Task: estimate the r2SCAN+U result for strontium tungsten oxide (Sr3WO6) in #14.
Answer: unit-cell volume (Z = 4) 572.8 Å³

Q: What does PET-OMat-S (machine-learned potential) give for yttrium indium gallium phosphide (YInGaP3) in #12?
A: The unit-cell volume is 498.1 Å³ and the number of formula units Z is 4.

Q: What does PBEsol give for copper selenide (Cu3Se2) in #155?
A: The unit-cell volume (hexagonal axes) is 242.8 Å³ and the number of atoms in the cell is 15.

Task: estimate the r2SCAN-L result for Cs5HBr2F2 in C2/m.
Answer: unit-cell volume (20 atoms) 705.8 Å³

Q: What does PBE give for gallium indium nitride (GaInN2) in #166?
A: The unit-cell volume (hexagonal axes, 12 atoms) is 136.7 Å³ and the volume per atom is 11.39 Å³.

Task: estimate the r²SCAN result for Re4Os3B3 in P63mc.
Answer: unit-cell volume 236.0 Å³, number of formula units Z 2 and volume per atom 11.80 Å³

Q: What does r²SCAN give for zinc scandium oxide (Zn2Sc2O5) in #7?
A: The unit-cell volume is 841.7 Å³ and the number of atoms in the cell is 72.

Q: What does r²SCAN give for strontium nickel germanide (Sr2Ni9Ge) in #65?
A: The unit-cell volume is 344.4 Å³ and the number of atoms in the cell is 24.

Q: What does PET-OMAD-S (machine-learned potential) give for CdZnGaAl2 in I4mm?
A: The unit-cell volume is 184.8 Å³ and the number of atoms in the cell is 10.

Task: estimate the LDA result for CdI2-type GeI2.
Answer: unit-cell volume (3 atoms) 100.5 Å³

Task: estimate the rigid-ion Morse (force field) result for tin oxide (SnO2) in #12.
Answer: unit-cell volume (24 atoms) 334.6 Å³ and volume per atom 13.94 Å³

Q: What does PBE+D3(BJ) give for hafnium tin sulfide (HfSn4S10) in #12?
A: The unit-cell volume (30 atoms) is 671.8 Å³ and the volume per atom is 22.39 Å³.

Q: What does r²SCAN give for HfZnAsN in #166?
A: The unit-cell volume (hexagonal axes, Z = 6) is 377.0 Å³.

Task: estimate the r²SCAN result for CaCuZnMnSe4 in #8.
Answer: unit-cell volume 2216 Å³ and number of formula units Z 12

Task: estimate the PBEsol result for yttrium boride (YB) in #166.
Answer: unit-cell volume (hexagonal axes) 199.6 Å³ and number of formula units Z 6

Task: estimate the MACE-MPA-0 (machine-learned potential) result for the Fe-Pt-Au-Cu compound FePtAuCu in #119.
Answer: unit-cell volume (8 atoms) 115.7 Å³

Q: What does AM05 give for CdCl2-type CoCl2 (remark: it relaxed far from the starting structure)?
A: The unit-cell volume (hexagonal axes, Z = 3) is 289.2 Å³.

Q: What does r2SCAN+rVV10 give for tungsten sulfide (WS4) in #15?
A: The unit-cell volume is 938.8 Å³ and the number of atoms in the cell is 40.

Task: estimate the HSE06 result for lithium neodymium oxide (LiNdO2) in #14.
Answer: unit-cell volume (16 atoms) 196.8 Å³

Q: What does PBEsol give for chalcopyrite ZnSnP2?
A: The unit-cell volume is 356.2 Å³, the number of atoms in the cell is 16 and the volume per atom is 22.26 Å³.

Q: What does r²SCAN give for magnesium gallium sulfide (MgGa2S4) in #82?
A: The unit-cell volume is 311.4 Å³ and the number of formula units Z is 2.

Task: estimate the PET-OMat-S (machine-learned potential) result for Hg2SiGeP4 in #82.
Answer: unit-cell volume (16 atoms) 358.9 Å³

Q: What does PET-MAD-S 1.6 (machine-learned potential) give for ZnAl2SiN4 in #121?
A: The unit-cell volume is 165.3 Å³ and the number of atoms in the cell is 16.

Task: estimate the r²SCAN result for LaYO3 in R-3.
Answer: unit-cell volume (hexagonal axes, Z = 6) 480.8 Å³ and volume per atom 16.03 Å³